First-principles data

When hexagonal perovskite Ba3NiIr2O9 is calculated with DFT (r2SCAN), the unit-cell volume (Z = 2) is 406.8 Å³.
When ZrWN (#129) is calculated with DFT-PBEsol, the cell volume V is 85.20 Å³, the number of atoms in the cell is 6 and the volume per atom is 14.20 Å³.
When Ca2CuH3 (#71) is calculated with DFT (r2SCAN), the volume of the unit cell (Z = 2) is 168.0 Å³ and the volume per atom is 14.00 Å³.
We ran DFT (r2SCAN) on Sn2GeRuS4 (P1) and found that its volume of the unit cell (8 atoms) is 177.3 Å³.
We ran DFT-PBEsol on Zn2Cd2S2SeTe (#38) and found that its volume of the unit cell is 396.9 Å³ and its number of formula units Z is 2.
We ran PBE+D3(BJ) on LiAsNF (#160) and found that its cell volume (hexagonal axes, 12 atoms) is 145.8 Å³.
We ran DFT-PBEsol on HgGeTe (#12) and found that its cell volume V is 343.8 Å³, its number of formula units Z is 4 and its volume per atom is 28.65 Å³.
When Y2RuTe (R-3m) is calculated with DFT-PBEsol, the unit cell volume (hexagonal axes) is 303.0 Å³ and the number of formula units Z is 3.
When Y2Sc3N5 (Immm) is calculated with MACE-MPA-0 (machine-learned potential), the volume of the conventional unit cell is 257.6 Å³, the number of atoms in the cell is 20 and the volume per atom is 12.88 Å³.
We ran r2SCAN+rVV10 on InGaSn2 (I-42d) and found that its cell volume (16 atoms) is 403.8 Å³.
When Ca3Mg8Zn3 (#71) is calculated with DFT (r2SCAN), the volume of the conventional unit cell (Z = 2) is 679.8 Å³.
We ran DFT (r2SCAN) on beta-Y2Si2O7 (C2/m) and found that its unit cell volume (22 atoms) is 286.7 Å³ and its volume per atom is 13.03 Å³.
We ran r2SCAN+rVV10 on LiPaO3 (#20) and found that its conventional cell volume (Z = 4) is 228.0 Å³.
We ran DFT-PBEsol on PdAgZn2 (#225) and found that its unit cell volume (16 atoms) is 230.2 Å³.
We ran rigid-ion Morse (force field) on layered alpha-lithium aluminate and found that its unit cell volume (hexagonal axes) is 95.33 Å³, its number of formula units Z is 3 and its volume per atom is 7.944 Å³.
We ran DFT (r2SCAN) on GdV (P4/nmm) and found that its cell volume V is 94.68 Å³ and its number of atoms in the cell is 4.